Computed values

Q: What does DFT (r2SCAN) give for Ta4Ir2N [Fd-3m]?
A: The calculated E<sub>gap</sub> is 0.00 eV.

Q: What does r2SCAN+rVV10 and r2SCAN give for BaAu<sub>2</sub>SnSe<sub>4</sub> [C222<sub>1</sub>, orthorhombic] (remark: signs depend on the cell's orientation)?
A: The piezoelectric stress coefficient e<sub>14</sub> is 0.05 C/m², the piezoelectric stress coefficient e<sub>25</sub> is 0.06 C/m² and the piezoelectric stress coefficient e<sub>36</sub> is -0.07 C/m².

Task: estimate the hybrid DFT (HSE06) result for TaNb<sub>2</sub>Ge<sub>2</sub> [P4/mbm, tetragonal].
Answer: calculated E<sub>gap</sub> 0.00 eV

Task: estimate the EAM (force field) result for B20 PtAl ((111) biaxial strain, ε = -0.8%).
Answer: lowest zone-center optical phonon frequency (negative if imaginary) 46.85 1/cm

Task: estimate the HSE06 + spin-orbit coupling result for hole transport in Sr<sub>4</sub>PtTi<sub>3</sub>O<sub>12</sub> [P4/m, tetragonal].
Answer: Seebeck coefficient at 300 K and a carrier concentration of 1e+18 cm⁻³ 652 uV/K, Seebeck coefficient at 300 K and a carrier concentration of 1e+19 cm⁻³ 454 uV/K, Seebeck coefficient at 300 K and a carrier concentration of 1e+20 cm⁻³ 260 uV/K and Seebeck coefficient at 300 K and a carrier concentration of 1e+21 cm⁻³ 81 uV/K

Q: What does DFT (r2SCAN) give for strontium metavanadate [C2/c, monoclinic]?
A: The absolute value of the nuclear quadrupole coupling constant of vanadium is 3.97 MHz and the highest NQR transition frequency for V is 0.817 MHz.

Task: estimate the r2SCAN+rVV10 result for Ga<sub>4</sub>BiAs<sub>3</sub> [Amm2, orthorhombic].
Answer: stiffness matrix element C<sub>11</sub> 123 GPa, stiffness matrix element C<sub>12</sub> 22.5 GPa, stiffness matrix element C<sub>13</sub> 45.0 GPa, stiffness matrix element C<sub>22</sub> 124 GPa, stiffness matrix element C<sub>23</sub> 45.8 GPa and stiffness matrix element C<sub>33</sub> 101 GPa

Q: What does HSE06 + spin-orbit coupling give for hole transport in Cs<sub>5</sub>Nb<sub>2</sub>S<sub>4</sub>Cl<sub>9</sub> [Immm, orthorhombic]?
A: The Seebeck coefficient at 900 K and a carrier concentration of 1e+18 cm⁻³ is 698 uV/K, the Seebeck coefficient at 900 K and a carrier concentration of 1e+19 cm⁻³ is 500 uV/K, the Seebeck coefficient at 900 K and a carrier concentration of 1e+20 cm⁻³ is 299 uV/K and the Seebeck coefficient at 900 K and a carrier concentration of 1e+21 cm⁻³ is 76 uV/K.

Q: What does DFT (r2SCAN) give for PbFCl-type lanthanum fluorosulfide?
A: The phonon contribution to the Helmholtz free energy (T = 50 K) is 36 meV/atom, the phonon contribution to the Helmholtz free energy (T = 100 K) is 34 meV/atom, the phonon contribution to the Helmholtz free energy (T = 200 K) is 18 meV/atom, the phonon contribution to the Helmholtz free energy (T = 298 K) is -7 meV/atom, the phonon contribution to the Helmholtz free energy (T = 600 K) is -128 meV/atom and the phonon contribution to the Helmholtz free energy (T = 1000 K) is -347 meV/atom.

Q: What does DFT (r2SCAN) give for Sc<sub>6</sub>Cu<sub>16</sub>Al<sub>7</sub> [Fm-3m, cubic]?
A: The magnetization is 0.029 T and the spin polarisation at the Fermi level is 4 %.

Q: What does r2SCAN with HSE06 band edges give for an interstitial Fe atom (Fe<sub>i</sub>) in tungsten trioxide [P2<sub>1</sub>/c, monoclinic] (growth conditions most conducive to defect formation) (remark: further charges may be stable)?
A: The E<sub>form</sub> (E<sub>F</sub> at midgap) is -2.50 eV.

Task: estimate the r2SCAN-L result for Ca2HgGe [Fm-3m].
Answer: ΔH<sub>f</sub> -0.61 eV per atom

Q: What does DFT (r2SCAN) give for La2Ni2InAl [Cm]?
A: The unscreened Drude plasma frequency ħω_p is 2.94 eV, the minimum unscreened ħω_p over polarizations is 2.60 eV, the ħω of the lowest plasmon is 12.25 eV, the opaque-surface solar absorptance α<sub>sol</sub> is 45 %, the fraction of daylight transmitted by a 10-nm-thick film is 24 % and the hyperbolic window width is 0.00 eV.

Q: What does r2SCAN+rVV10 shifted to the HSE06 gap give for AcSbOS2 [P4/nmm]?
A: The lowest photon energy with direct absorption coefficient α<sub>dir</sub> ≥ 10 μm⁻¹ is 1.04 eV, the α at 589 nm (direct transitions only) is 50 per μm and the ideal PCE at 0.5 μm absorber thickness (direct transitions only) is 22.2 %.

Q: What does DFT (r2SCAN) give for Hf<sub>6</sub>Zn<sub>6</sub>N [Fd-3m, cubic]?
A: The shortest Hf–N distance is 2.26 Å and the first-neighbor distance r(Zn–Zn) is 2.56 Å.

Task: estimate the DD-RSH-CAM result for an interstitial H atom (H<sub>i</sub>) in In<sub>2</sub>GeS<sub>4</sub> [Pnma, orthorhombic].
Answer: (+1/−1) transition level above the valence band 1.26 eV and (+1/−1) transition level below the conduction band 0.17 eV